Computed values

formula  space group  theory  remark  formation energy [eV/atom]
Mg3Mn3Se4Te2  P3m1, #156  AM05  not the ground state; doubtful: it includes the strain energy of another functional's geometry  -0.57
SrPd2ZnGa  I-4m2, #119  r2SCAN meta-GGA  -  -0.63